DFT results

We ran PET-OMat-S (machine-learned potential) on Cd3BeS4 (space group P-43m, cubic) and found that its E_f is -0.70 eV per atom.

When Ag2RhRuW4 (space group P4/mmm, tetragonal) (superlattice with a 1 + 1 repeat) is calculated with HSE06 (remark: doubtful: it includes the strain energy of another functional's geometry), the E_f is 0.49 eV per atom.

We ran MACE-MPA-0 (machine-learned potential) on Ni3Fe5 (space group Cmmm, orthorhombic) and found that its E_f is 0.00 eV per atom.

We ran r2SCAN+rVV10 on CaPtO3 (space group P63mc) and found that its E_f is -1.59 eV per atom.

When Co3ErSi2 (space group Imma, orthorhombic) is calculated with r²SCAN, the E_f is -0.63 eV per atom.

When PbYCuSe2S (space group Cmcm) is calculated with r²SCAN, the E_f is -1.23 eV per atom.

When Nb2GeAs3 (space group P-4m2, tetragonal) is calculated with HSE06, the E_f is -0.52 eV per atom.

When BeF2 (phase not stated) is measured, the formation enthalpy is -1011 kJ/mol (298 K). When BeF2 (space group I41/a) is calculated with r2SCAN0, the E_f is -3.59 eV per atom.

When CuRu4Zr5 (space group P4/mmm, tetragonal) is calculated with r2SCAN+SOC (remark: doubtful: it includes the strain energy of another functional's geometry), the E_f is -0.60 eV per atom.

When InWCa3As5 (space group Pm, monoclinic) is calculated with r²SCAN, the E_f is -0.74 eV per atom.

When KSH (R-3m) is measured, the formation enthalpy is -63.2 kcal/mol (298 K). When KSH (space group P21/m, monoclinic) is calculated with r²SCAN, the E_f is -0.91 eV per atom.

We ran r2SCAN+U on InGeMoO6 (space group P42nm, tetragonal) and found that its E_f is -1.91 eV per atom.

When Bi3MnZr5 (space group P-62m, hexagonal) is calculated with r²SCAN, the E_f is -0.38 eV per atom.

We ran r2SCAN+U on Ba3VO5 (space group I4/mcm) and found that its E_f is -2.94 eV per atom.

We ran r2SCAN+U on ZnMoO3 (space group R-3c) and found that its E_f is -1.83 eV per atom.

We ran r²SCAN on Nb2Mg3O8 (space group C2/m, monoclinic) and found that its E_f is -3.01 eV per atom.

In experiments on TaB2 (hexagonal, P6/mmm), the formation enthalpy is -52 kcal/mol. When TaB2 (space group Pmmn, orthorhombic) is calculated with PBEsol, the E_f is -0.33 eV per atom.

When Sn3MnCsO8 (space group P1, triclinic) is calculated with r2SCAN+U, the E_f is -1.96 eV per atom.

We ran HSE06+D3(BJ) on C18H10Te4 (space group P-1, triclinic) and found that its E_f is 0.22 eV per atom.

When VAgF6 (space group P42/mcm, tetragonal) is calculated with r²SCAN, the E_f is -2.55 eV per atom.

We ran r2SCAN+U on USc2NaO6 (space group R3, rhombohedral) and found that its E_f is -3.45 eV per atom.

We ran r2SCAN+rVV10 on LaAc4S5 (space group I4/m) and found that its E_f is -2.35 eV per atom.

We ran r2SCAN+rVV10 on Ag2SrTe2 (space group Pnma, orthorhombic) and found that its E_f is -0.82 eV per atom.

When C6H14Bi2I8N2O4S2 (space group P21) is calculated with r2SCAN+rVV10, the E_f is -0.48 eV per atom.

When NbV5Fe2 (space group I4/mmm) is calculated with MACE-MPA-0 (machine-learned potential), the E_f is -0.04 eV per atom.

We ran LDA on MoScCa2O6 (space group C2/m, monoclinic) (remark: doubtful: it includes the strain energy of another functional's geometry) and found that its E_f is -3.16 eV per atom.

We ran r²SCAN on OsTiLaO6 (space group P312, trigonal) and found that its E_f is -2.64 eV per atom.

When NbTi2Ge (space group P4/mmm, tetragonal) is calculated with r²SCAN, the E_f is -0.41 eV per atom.

When Al5BiP4 (space group P21) is calculated with r2SCAN+rVV10, the E_f is -0.53 eV per atom.

We ran r²SCAN on CuPt6Rh (space group C2/m, monoclinic) and found that its E_f is -0.06 eV per atom.

We ran PBEsol on InGaAl2P2Sb2 (space group P2) and found that its E_f is -0.20 eV per atom.

We ran r2SCAN+U on Ni2YSr3O8 (space group Amm2, orthorhombic) and found that its E_f is -2.43 eV per atom.